Simulation summary

vdW-DF2 gives monoclinic Pt2Co3Ni2Al7 [P2/m] (remark: doubtful) a volume of the conventional unit cell of 187.2 Å³ and a number of formula units Z of 1.
DFT-PBEsol gives Ca4Sc2Ga4O13 [I-42m] a volume of the conventional unit cell (46 atoms) of 752.0 Å³ and a volume per atom of 16.35 Å³.